First-principles data

Task: estimate the r2SCAN + SOC result for conduction electrons in Ag2HfF6 (P-62m).
Answer: Seebeck coefficient at 600 K (doping 1e+18 per cm³) -507 μV/K, Seebeck coefficient at 600 K (doping 1e+19 per cm³) -312 μV/K and Seebeck coefficient at 600 K (doping 1e+20 per cm³) -134 μV/K

Task: estimate the HSE06 + SOC result for holes in anorthite (CaAl2Si2O8) (P-1) (remark: The holes are so heavy that they may hop rather than move in bands, which the calculation assumes).
Answer: Seebeck coefficient at 600 K (doping 1e+18 per cm³) 801 μV/K, Seebeck coefficient at 600 K (doping 1e+19 per cm³) 603 μV/K, Seebeck coefficient at 600 K (doping 1e+20 per cm³) 404 μV/K and Seebeck coefficient at 600 K (doping 1e+21 per cm³) 208 μV/K

Q: What does r2SCAN + SOC give for hole carriers in wurtz-kesterite Li2ZnSnS4?
A: The Seebeck coefficient at 600 K (doping 1e+18 per cm³) is 696 μV/K, the Seebeck coefficient at 600 K (doping 1e+19 per cm³) is 498 μV/K, the Seebeck coefficient at 600 K (doping 1e+20 per cm³) is 306 μV/K and the Seebeck coefficient at 600 K (doping 1e+21 per cm³) is 137 μV/K.

Task: estimate the HSE06 + SOC result for holes in BaSn2O3 (Imma).
Answer: Seebeck coefficient at 600 K (doping 1e+18 per cm³) 575 μV/K, Seebeck coefficient at 600 K (doping 1e+19 per cm³) 378 μV/K, Seebeck coefficient at 600 K (doping 1e+20 per cm³) 193 μV/K and Seebeck coefficient at 600 K (doping 1e+21 per cm³) 49 μV/K

Task: estimate the HSE06 + SOC result for electrons in Ca4P6N12S (I-43m).
Answer: Seebeck coefficient at 600 K (doping 1e+18 per cm³) -513 μV/K, Seebeck coefficient at 600 K (doping 1e+19 per cm³) -318 μV/K, Seebeck coefficient at 600 K (doping 1e+20 per cm³) -149 μV/K and Seebeck coefficient at 600 K (doping 1e+21 per cm³) -43 μV/K

Task: estimate the r2SCAN + SOC result for electrons in CaHf(BO3)2 (R-3).
Answer: Seebeck coefficient at 600 K (doping 1e+18 per cm³) -743 μV/K, Seebeck coefficient at 600 K (doping 1e+19 per cm³) -545 μV/K, Seebeck coefficient at 600 K (doping 1e+20 per cm³) -348 μV/K and Seebeck coefficient at 600 K (doping 1e+21 per cm³) -159 μV/K

Q: What does HSE06 + SOC give for hole carriers in ZrPN3 (C2/c)?
A: The Seebeck coefficient at 600 K (doping 1e+18 per cm³) is 655 μV/K, the Seebeck coefficient at 600 K (doping 1e+19 per cm³) is 457 μV/K, the Seebeck coefficient at 600 K (doping 1e+20 per cm³) is 264 μV/K and the Seebeck coefficient at 600 K (doping 1e+21 per cm³) is 100 μV/K.

Q: What does r2SCAN + SOC give for conduction electrons in HgZn2Te3 (Cc)?
A: The Seebeck coefficient at 600 K (doping 1e+18 per cm³) is -258 μV/K and the Seebeck coefficient at 600 K (doping 1e+19 per cm³) is -105 μV/K.

Q: What does HSE06 + SOC give for electrons in Bi4Ge3O12 (I-43d)?
A: The Seebeck coefficient at 600 K (doping 1e+18 per cm³) is -727 μV/K, the Seebeck coefficient at 600 K (doping 1e+19 per cm³) is -529 μV/K, the Seebeck coefficient at 600 K (doping 1e+20 per cm³) is -330 μV/K and the Seebeck coefficient at 600 K (doping 1e+21 per cm³) is -131 μV/K.

Task: estimate the HSE06 + SOC result for conduction electrons in Sc11Nb3O24 (P1) (remark: The electrons are so heavy that they may hop rather than move in bands, which the calculation assumes).
Answer: Seebeck coefficient at 600 K (doping 1e+18 per cm³) -758 μV/K, Seebeck coefficient at 600 K (doping 1e+19 per cm³) -560 μV/K, Seebeck coefficient at 600 K (doping 1e+20 per cm³) -361 μV/K and Seebeck coefficient at 600 K (doping 1e+21 per cm³) -160 μV/K

Task: estimate the HSE06 + SOC result for hole carriers in AgSc(SeO4)2 (C2/m) (remark: The holes are so heavy that they may hop rather than move in bands, which the calculation assumes).
Answer: Seebeck coefficient at 600 K (doping 1e+18 per cm³) 779 μV/K, Seebeck coefficient at 600 K (doping 1e+19 per cm³) 581 μV/K, Seebeck coefficient at 600 K (doping 1e+20 per cm³) 382 μV/K and Seebeck coefficient at 600 K (doping 1e+21 per cm³) 182 μV/K

Q: What does HSE06 + SOC give for electrons in Nb2SbO7F (Cmmm)?
A: The Seebeck coefficient at 600 K (doping 1e+18 per cm³) is -492 μV/K, the Seebeck coefficient at 600 K (doping 1e+19 per cm³) is -303 μV/K, the Seebeck coefficient at 600 K (doping 1e+20 per cm³) is -173 μV/K and the Seebeck coefficient at 600 K (doping 1e+21 per cm³) is -103 μV/K.